crystal  space group  observed  theory  static permittivity
LaGaSe2 (lanthanum gallium selenide)  Pmn2_1, no. 31  -  PBEsol  26
SmCsSiS4  P2_12_12_1, no. 19  -  HSEsol  9
B2Se3  Cmc21  -  r²SCAN  9
Sr2ZnSnO5 (strontium zinc tin oxide)  Cmc2_1, no. 36  -  r²SCAN  14
ScAuGe (scandium gold germanide)  F-43m, no. 216  -  r²SCAN  21
MnPO3F·2H2O  P-1, no. 2  -  r2SCAN+U+rVV10 and HSE06  6
MgCdO2 (magnesium cadmium oxide)  I-42d, no. 122  -  r²SCAN  8
WMoS4 (tungsten molybdenum sulfide)  Amm2, no. 38  -  r2SCAN and r2SCAN+rVV10  11
ferroelectric Sn2P2S6  -  static permittivity 230 (ferroelectric, single crystal, along x-axis, 298 K, eps11, at 1 kHz, nominally pure yellow crystal)  r²SCAN  24
BiNiF5 (bismuth nickel fluoride)  C2/c, no. 15  -  r2SCAN+U and HSE06  12
Be2Zn3Se5  R3m  -  PBEsol  9
Cs2Pd3Se4 (cesium palladium selenide)  Fmmm, no. 69  Cs2Pd3Se4 (monoclinic, Cs2Pd3S4 type, C2/m): static permittivity 8 (approximate value)  r2SCAN and r2SCAN+rVV10  9